Computed values

When Au₂Ni₃Sn₂ (space group Cm) is calculated with MACE-MPA-0 (machine-learned potential), the cell volume V is 239.0 Å³ and the number of formula units Z is 2. When Ti₃Si₂ (space group P4/mbm) is calculated with HISS, the cell volume V (10 atoms) is 147.6 Å³. We ran LAK on OsO3 (space group Pm-3m) and found that its cell volume V (Z = 1) is 53.61 Å³. We ran DFT (LDA) on BaAu₂BiSb (space group P4/nmm) and found that its cell volume V (Z = 2) is 267.4 Å³. When HfSi₃O₈ (space group C2) is calculated with DFT-PBEsol (remark: doubtful), the cell volume V (24 atoms) is 430.1 Å³. When Y₃Co₃Ru (space group Cmcm) is calculated with DFT-r2SCAN, the cell volume V (28 atoms) is 533.4 Å³. When YCdO₂Cl (space group P2/m) is calculated with r2SCAN+U, the cell volume V (10 atoms) is 169.1 Å³. When GaAl2SnSe6 (space group C2/c) is calculated with r2SCAN+rVV10, the cell volume V is 1090 Å³ and the number of formula units Z is 4. We ran SevenNet-l3i5 (machine-learned potential) on MgO and found that its cell volume V (Z = 4) is 77.02 Å³ and its volume per atom is 9.628 Å³. When HfWN₂ (space group P4/mmm) is calculated with DFT-PBE, the cell volume V is 43.78 Å³ and the number of atoms in the cell is 4. We ran DFT-r2SCAN on LaMoN₃ (space group Ama2) and found that its cell volume V (20 atoms) is 325.5 Å³. When K2PdAs2 (space group Cmcm) is calculated with r2SCAN+rVV10, the cell volume V (20 atoms) is 523.0 Å³ and the volume per atom is 26.15 Å³. We ran DFT-HSE06 on Ca₃PbS₄ (space group P4/mmm) and found that its cell volume V (8 atoms) is 193.1 Å³ and its volume per atom is 24.13 Å³. We ran SevenNet-l3i5 (machine-learned potential) on Gd₂La₂ON₃ (space group Pm) and found that its cell volume V (Z = 1) is 133.6 Å³. When SiO2 (space group P4nc) is calculated with r2SCAN+rVV10, the cell volume V is 345.1 Å³ and the number of formula units Z is 8. We ran DFT-PBEsol on IrCoNiSi₆ (space group Imm2) and found that its cell volume V is 243.3 Å³, its number of atoms in the cell is 18 and its volume per atom is 13.51 Å³. We ran rev-vdW-DF2 on YOBr (space group P4/nmm) and found that its cell volume V is 123.0 Å³ and its number of formula units Z is 2. When ZnSe (space group P63/mmc) is calculated with WC, the cell volume V (Z = 2) is 73.34 Å³. When PbNi₂O₃ (space group Cmmm) is calculated with DFT-PBEsol (remark: doubtful), the cell volume V is 159.7 Å³ and the number of formula units Z is 2. When Cd₄ZnSTe₄ (space group Cm) is calculated with DFT-r2SCAN, the cell volume V is 631.6 Å³ and the number of formula units Z is 2. We ran DFT-r2SCAN on wurtzite AlAs (space group P63mc) and found that its cell volume V (4 atoms) is 91.50 Å³. When LaCoNi₄ (space group Cmmm) is calculated with DFT-r2SCAN, the cell volume V (12 atoms) is 170.6 Å³. When InGa₃PAs₃ (space group R3m) is calculated with DFT-PBEsol, the cell volume V (hexagonal axes, 24 atoms) is 560.1 Å³ and the volume per atom is 23.34 Å³. We ran DFT (LDA) on MnAu (space group Pm3̄m) (remark: not the ground state) and found that its cell volume V (Z = 1) is 30.49 Å³. When bcc Sn is calculated with DFT (LDA), the cell volume V (2 atoms) is 50.99 Å³. We ran DFT-PBEsol on MnCo₃ (space group P4/mmm) and found that its cell volume V (Z = 1) is 43.89 Å³. We ran MACE-MPA-0 (machine-learned potential) on alpha-cristobalite-like CO₂ (space group P4₁2₁2) and found that its cell volume V (Z = 4) is 96.54 Å³ and its volume per atom is 8.045 Å³. We ran DFT-PBEsol on PbHg₃SSe₃ (space group P3m1) and found that its cell volume V (8 atoms) is 241.1 Å³ and its volume per atom is 30.14 Å³. We ran PBE+D3(BJ) on Al8Te2Se3S3 (space group P3m1) and found that its cell volume V is 394.3 Å³ and its number of atoms in the cell is 16. We ran r2SCAN+rVV10 on CaSnN₂ (space group Pna2₁) and found that its cell volume V is 261.1 Å³ and its number of atoms in the cell is 16. When Sr₄ScO₅ (space group I4/m) is calculated with DFT-r2SCAN, the cell volume V is 365.6 Å³, the number of atoms in the cell is 20 and the volume per atom is 18.28 Å³. We ran PET-OMat-S (machine-learned potential) on AgPt (space group P-6m2) and found that its cell volume V (Z = 1) is 32.87 Å³.